DFT results

| Compound | Space group | Method | Unit cell volume [Å³] | Number of formula units Z |
|---|---|---|---|---|
| HgSb$_{2}$O$_{6}$ | P-31m | DFT-r2SCAN | 119.9 | 1 |
| Ge$_{2}$Sb$_{4}$SeTe$_{7}$ | Pm | DFT (LDA) | 413.0 | 1 |